First-principles data

SevenNet-0 (machine-learned potential) predicts that the Fe-Ni-Pt compound Fe3Ni3Pt in I4mm, #107 has a volume of the unit cell of 162.9 Å³ and a number of formula units Z of 2.
BEEF-vdW gives the Ir-Rh-Co-Al compound Ir3RhCo4Al8 in P4/mmm, #123 a unit cell volume of 205.1 Å³ and a number of formula units Z of 1.
PBE+U gives Cr3Co2ZnO8 (chromium cobalt zinc oxide) in R-3m, #166 a unit cell volume (hexagonal axes, Z = 3) of 453.6 Å³.
DFT (PBEsol) predicts that Cd2Ti3O8 (cadmium titanium oxide) in R-3m, #166 has a unit-cell volume (hexagonal axes) of 492.9 Å³ and a number of atoms in the cell of 39.
WC predicts that the Mn-Ag-Zn compound Mn3AgZn4 in Cmmm, #65 has a unit cell volume of 215.8 Å³ and a number of atoms in the cell of 16.
rigid-ion Morse (force field) gives MgZn2O3 (magnesium zinc oxide) in P3m1, #156 a unit cell volume of 141.3 Å³ and a number of formula units Z of 2.
r2SCAN meta-GGA gives AgSbO3 in Pn-3, #201 a unit cell volume of 834.0 Å³ and a number of atoms in the cell of 60.
PET-OMat-S (machine-learned potential) predicts that the Ta-Pt-Ni compound TaPt4Ni4 in I4/mmm, #139 has a cell volume V of 249.0 Å³ and a number of atoms in the cell of 18.
HSE06 hybrid DFT predicts that CrWSb4 (chromium tungsten antimonide) in I422, #97 has a cell volume V (Z = 2) of 250.6 Å³.
r2SCAN meta-GGA gives Pd6TlAl in P4/mmm a volume of the conventional unit cell of 124.3 Å³ and a number of formula units Z of 1.
PET-OMat-S (machine-learned potential) gives ScRe2SiC in Cmcm, #63 a unit cell volume of 301.6 Å³ and a number of formula units Z of 4.
r2SCAN+rVV10 predicts that Rb2TeI2Cl4 in I4/mmm, #139 has a cell volume of 616.0 Å³ and a number of formula units Z of 2.